First-principles data

r²SCAN run on DyBi2O4Cl (space group P4/mmm) finished: NN Bi–O separation = 2.23 Å, NN Dy–O separation = 2.37 Å, NN Bi–Cl separation = 3.38 Å
r²SCAN run on La2CuInS5 (space group Cmc21, #36) finished: splitting of the top two valence bands = 0.20 eV